C8H6CdClN3O3S [P21]; r2SCAN+rVV10 and r2SCAN; elastic constant C44 1.5 GPa; elastic constant C55 30.9 GPa; elastic constant C66 8.7 GPa; elastic constant C15 13.1 GPa; elastic constant C25 4.1 GPa; elastic constant C35 18.7 GPa
hexagonal cadmium bromide (0001) grown on cubic barium selenide (100); r2SCAN+rVV10 with HSE06 band edges; valence band lineup (CdBr2 measured from BaSe) -3.09 eV; conduction band lineup (CdBr2 measured from BaSe) -1.87 eV